wurtzite MgTe in P63mc, O on Te's site
functional: HSE06 hybrid DFT
E(0/-) - E_VBM: 2.96 eV
E_CBM - E(0/-): 0.42 eV